Calculated properties

crystal & symmetry & method & result \\
\hline
monoclinic P2NHF4 & P21/c & r2SCAN+rVV10 & N-site Vzz -6.79 ×10²¹ V/m²; EFG asymmetry parameter η at the N site 0.27; magnitude of CQ(N) 3.35 MHz; max. NQR freq. (N) 2.74 MHz; H-site Vzz 3.41 ×10²¹ V/m²; EFG asymmetry parameter η at the H site 0.12 \\
tetragonal Ba5Mg4Ag4 & I4/m & r2SCAN & Mg-site Vzz 0.59 ×10²¹ V/m²; EFG asymmetry parameter η at the Mg site 0.90; magnitude of CQ(Mg) 2.84 MHz; max. NQR freq. (Mg) 0.765 MHz; Ag-site Vzz 6.13 ×10²¹ V/m²; EFG asymmetry parameter η at the Ag site 0.30 \\
monoclinic K2Ag2PuTe4 & C2/m & r2SCAN+rVV10 & K-site Vzz -0.30 ×10²¹ V/m²; EFG asymmetry parameter η at the K site 0.28; magnitude of CQ(K) 0.444 MHz; max. NQR freq. (K) 0.225 MHz; Ag-site Vzz -0.48 ×10²¹ V/m²; EFG asymmetry parameter η at the Ag site 0.05 \\
trigonal Ca2TeBr2 & P-3m1 & r2SCAN+rVV10 & Ca-site Vzz 0.57 ×10²¹ V/m²; EFG asymmetry parameter η at the Ca site 0.00; magnitude of CQ(Ca) 0.558 MHz; max. NQR freq. (Ca) 0.119 MHz; Te-site Vzz 2.21 ×10²¹ V/m²; EFG asymmetry parameter η at the Te site 0.00 \\
Co2ZnIn & Pmmm & r2SCAN & Co-site Vzz -2.21 ×10²¹ V/m²; EFG asymmetry parameter η at the Co site 0.04; magnitude of CQ(Co) 22.5 MHz; max. NQR freq. (Co) 4.81 MHz; Zn-site Vzz -2.27 ×10²¹ V/m²; EFG asymmetry parameter η at the Zn site 0.66 \\
orthorhombic Sr2CuSbS5 & Cmc21 & r2SCAN & Cu-site Vzz 6.51 ×10²¹ V/m²; EFG asymmetry parameter η at the Cu site 0.13; magnitude of CQ(Cu) 34.7 MHz; max. NQR freq. (Cu) 17.4 MHz; Sb-site Vzz -8.86 ×10²¹ V/m²; EFG asymmetry parameter η at the Sb site 0.24 \\
orthorhombic SrNi3B & Imma & r2SCAN & Sr-site Vzz 1.53 ×10²¹ V/m²; EFG asymmetry parameter η at the Sr site 0.99; magnitude of CQ(Sr) 11.3 MHz; max. NQR freq. (Sr) 1.72 MHz; B-site Vzz -0.98 ×10²¹ V/m²; EFG asymmetry parameter η at the B site 0.47 \\
hexagonal Mg6AuGa2 & P-62m & r2SCAN & Ga-site Vzz 8.72 ×10²¹ V/m²; EFG asymmetry parameter η at the Ga site 0.00; magnitude of CQ(Ga) 36.0 MHz; max. NQR freq. (Ga) 18.0 MHz \\
In6IrO12 & R-3 & r2SCAN & In-site Vzz -15.8 ×10²¹ V/m²; EFG asymmetry parameter η at the In site 0.44; magnitude of CQ(In) 294 MHz; max. NQR freq. (In) 48.3 MHz \\
tetragonal La2Ir3CuGe4 & P-4m2 & r2SCAN & La-site Vzz 6.02 ×10²¹ V/m²; EFG asymmetry parameter η at the La site 0.78; magnitude of CQ(La) 30.0 MHz; max. NQR freq. (La) 6.00 MHz; Cu-site Vzz 3.05 ×10²¹ V/m²; EFG asymmetry parameter η at the Cu site 0.00 \\
hexagonal Y7Pt5In6Ge3 & P-6 & r2SCAN & Ge-site Vzz 9.10 ×10²¹ V/m²; magnitude of CQ(Ge) 43.1 MHz; max. NQR freq. (Ge) 7.15 MHz \\
orthorhombic CrO2 & Pnma & r2SCAN+U & Cr-site Vzz -4.63 ×10²¹ V/m²; EFG asymmetry parameter η at the Cr site 0.56; magnitude of CQ(Cr) 16.8 MHz; max. NQR freq. (Cr) 8.82 MHz \\